{"compound": "VGaO₄", "space_group": "#82", "system": "positive charge carriers (holes)", "method": "r2SCAN + SOC", "remark": "The holes are so heavy that they may hop rather than move in bands, which the calculation assumes", "S (900 K, doping 1e+18 cm⁻³) [μV K⁻¹]": 906, "S (900 K, doping 1e+19 cm⁻³) [μV K⁻¹]": 707, "S (900 K, doping 1e+20 cm⁻³) [μV K⁻¹]": 509, "S (900 K, doping 1e+21 cm⁻³) [μV K⁻¹]": 309}
{"compound": "rock-salt PbTe", "space_group": "#225", "system": "positive charge carriers (holes)", "method": "HSE06 + SOC", "S (900 K, doping 1e+18 cm⁻³) [μV K⁻¹]": 4, "S (900 K, doping 1e+19 cm⁻³) [μV K⁻¹]": 155, "S (900 K, doping 1e+20 cm⁻³) [μV K⁻¹]": 279, "S (900 K, doping 1e+21 cm⁻³) [μV K⁻¹]": 138}
{"compound": "In₂Se₂S", "space_group": "#109", "system": "positive charge carriers (holes)", "method": "HSE06 + SOC", "S (900 K, doping 1e+18 cm⁻³) [μV K⁻¹]": 716, "S (900 K, doping 1e+19 cm⁻³) [μV K⁻¹]": 518, "S (900 K, doping 1e+20 cm⁻³) [μV K⁻¹]": 324, "S (900 K, doping 1e+21 cm⁻³) [μV K⁻¹]": 142}
{"compound": "PtMg₂Si", "space_group": "#194", "system": "n-type carriers", "method": "r2SCAN + SOC", "remark": "The undoped crystal's own electrons and holes change the coefficient by 10 μV/K or more up to 10²¹ per cm³ at 300 K, up to 10²¹ at 600 K and up to 10²¹ at 900 K, and the second set's often at heavier doping and lower temperature too. Those values, of which some even have their sign reversed, hang on the overlap, and on giving electrons and holes the same relaxation time", "S (900 K, doping 1e+18 cm⁻³) [μV K⁻¹]": 2, "S (900 K, doping 1e+19 cm⁻³) [μV K⁻¹]": 2}
{"compound": "In₂BaO₄", "space_group": "#11", "system": "positive charge carriers (holes)", "method": "r2SCAN + SOC", "S (900 K, doping 1e+18 cm⁻³) [μV K⁻¹]": 882, "S (900 K, doping 1e+19 cm⁻³) [μV K⁻¹]": 684, "S (900 K, doping 1e+20 cm⁻³) [μV K⁻¹]": 486, "S (900 K, doping 1e+21 cm⁻³) [μV K⁻¹]": 289}
{"compound": "AlBaGeF", "space_group": "#129", "system": "n-type carriers", "method": "HSE06 + SOC", "S (900 K, doping 1e+18 cm⁻³) [μV K⁻¹]": 39, "S (900 K, doping 1e+19 cm⁻³) [μV K⁻¹]": 38, "S (900 K, doping 1e+20 cm⁻³) [μV K⁻¹]": 29, "S (900 K, doping 1e+21 cm⁻³) [μV K⁻¹]": -42}
{"compound": "DySe₂", "space_group": "#129", "system": "n-type carriers", "method": "r2SCAN + SOC", "remark": "The undoped crystal's own electrons and holes change the coefficient by 10 μV/K or more up to 10²¹ per cm³ at 300 K, up to 10²¹ at 600 K and up to 10²¹ at 900 K, and the second set's often at heavier doping and lower temperature too. Those values, of which some even have their sign reversed, hang on the overlap, and on giving electrons and holes the same relaxation time. r2SCAN can close a real gap", "S (900 K, doping 1e+18 cm⁻³) [μV K⁻¹]": 1, "S (900 K, doping 1e+19 cm⁻³) [μV K⁻¹]": 1, "S (900 K, doping 1e+20 cm⁻³) [μV K⁻¹]": 2, "S (900 K, doping 1e+21 cm⁻³) [μV K⁻¹]": 3}
{"compound": "CdZnO2", "space_group": "Pna21", "system": "holes", "method": "r2SCAN + SOC", "remark": "The undoped crystal's own electrons and holes change the coefficient by 10 μV/K or more up to 10¹⁹ per cm³ at 600 K and up to 10²⁰ at 900 K, and the second set's often at heavier doping and lower temperature too. Those values, of which some even have their sign reversed, hang on the gap, and on giving electrons and holes the same relaxation time. r2SCAN usually makes a gap too narrow. HSE06 gives these bands a gap of 1.59 eV", "S (900 K, doping 1e+18 cm⁻³) [μV K⁻¹]": -207, "S (900 K, doping 1e+19 cm⁻³) [μV K⁻¹]": 71, "S (900 K, doping 1e+20 cm⁻³) [μV K⁻¹]": 383, "S (900 K, doping 1e+21 cm⁻³) [μV K⁻¹]": 207}
{"compound": "cubic AlSb", "system": "positive charge carriers (holes)", "method": "r2SCAN + SOC", "S (900 K, doping 1e+18 cm⁻³) [μV K⁻¹]": 597, "S (900 K, doping 1e+19 cm⁻³) [μV K⁻¹]": 403, "S (900 K, doping 1e+20 cm⁻³) [μV K⁻¹]": 218, "S (900 K, doping 1e+21 cm⁻³) [μV K⁻¹]": 91}
{"compound": "RhTaSi", "space_group": "#62", "system": "positive charge carriers (holes)", "method": "r2SCAN + SOC", "remark": "The undoped crystal's own electrons and holes change the coefficient by 10 μV/K or more up to 10²¹ per cm³ at 300 K, up to 10²¹ at 600 K and up to 10²¹ at 900 K, and the second set's often at heavier doping and lower temperature too. Those values hang on the overlap, and on giving electrons and holes the same relaxation time. HSE06 gives these bands no gap", "S (900 K, doping 1e+18 cm⁻³) [μV K⁻¹]": 1, "S (900 K, doping 1e+19 cm⁻³) [μV K⁻¹]": 1, "S (900 K, doping 1e+20 cm⁻³) [μV K⁻¹]": 3, "S (900 K, doping 1e+21 cm⁻³) [μV K⁻¹]": 12}
{"compound": "SrCuInS3", "space_group": "P21/m", "system": "holes", "method": "r2SCAN + SOC", "remark": "The undoped crystal's own electrons and holes change the coefficient by 10 μV/K or more up to 10¹⁸ per cm³ at 900 K, and the second set's often at heavier doping and lower temperature too. Those values hang on the gap, and on giving electrons and holes the same relaxation time. r2SCAN usually makes a gap too narrow. HSE06 gives these bands a gap of 1.67 eV", "S (900 K, doping 1e+18 cm⁻³) [μV K⁻¹]": 370, "S (900 K, doping 1e+19 cm⁻³) [μV K⁻¹]": 493, "S (900 K, doping 1e+20 cm⁻³) [μV K⁻¹]": 299, "S (900 K, doping 1e+21 cm⁻³) [μV K⁻¹]": 87}
{"compound": "In2SeS2", "space_group": "I41md", "system": "holes", "method": "r2SCAN + SOC", "S (900 K, doping 1e+18 cm⁻³) [μV K⁻¹]": 803, "S (900 K, doping 1e+19 cm⁻³) [μV K⁻¹]": 605, "S (900 K, doping 1e+20 cm⁻³) [μV K⁻¹]": 407, "S (900 K, doping 1e+21 cm⁻³) [μV K⁻¹]": 211}
{"compound": "CrTa₂B₂", "space_group": "#127", "system": "positive charge carriers (holes)", "method": "r2SCAN + SOC", "remark": "The undoped crystal's own electrons and holes change the coefficient by 10 μV/K or more up to 10²¹ per cm³ at 300 K, up to 10²¹ at 600 K and up to 10²¹ at 900 K, and the second set's often at heavier doping and lower temperature too. Those values hang on the overlap, and on giving electrons and holes the same relaxation time. r2SCAN can close a real gap", "S (900 K, doping 1e+18 cm⁻³) [μV K⁻¹]": 2, "S (900 K, doping 1e+19 cm⁻³) [μV K⁻¹]": 2, "S (900 K, doping 1e+20 cm⁻³) [μV K⁻¹]": 4, "S (900 K, doping 1e+21 cm⁻³) [μV K⁻¹]": 17}
{"compound": "stannite-type SnZnAg₂S₄", "system": "n-type carriers", "method": "r2SCAN + SOC", "remark": "The undoped crystal's own electrons and holes change the coefficient by 10 μV/K or more up to 10¹⁸ per cm³ at 900 K, and the second set's often at heavier doping and lower temperature too. Those values hang on the gap, and on giving electrons and holes the same relaxation time. r2SCAN usually makes a gap too narrow. HSE06 gives these bands a gap of 1.34 eV", "S (900 K, doping 1e+18 cm⁻³) [μV K⁻¹]": -317, "S (900 K, doping 1e+19 cm⁻³) [μV K⁻¹]": -224, "S (900 K, doping 1e+20 cm⁻³) [μV K⁻¹]": -93}
{"compound": "CaSr₂Se₃", "space_group": "#164", "system": "positive charge carriers (holes)", "method": "HSE06 + SOC", "S (900 K, doping 1e+18 cm⁻³) [μV K⁻¹]": 635, "S (900 K, doping 1e+19 cm⁻³) [μV K⁻¹]": 438, "S (900 K, doping 1e+20 cm⁻³) [μV K⁻¹]": 245, "S (900 K, doping 1e+21 cm⁻³) [μV K⁻¹]": 91}
{"compound": "Ca2GaNbO6", "space_group": "C2/m", "system": "holes", "method": "r2SCAN + SOC", "S (900 K, doping 1e+18 cm⁻³) [μV K⁻¹]": 818, "S (900 K, doping 1e+19 cm⁻³) [μV K⁻¹]": 620, "S (900 K, doping 1e+20 cm⁻³) [μV K⁻¹]": 424, "S (900 K, doping 1e+21 cm⁻³) [μV K⁻¹]": 239}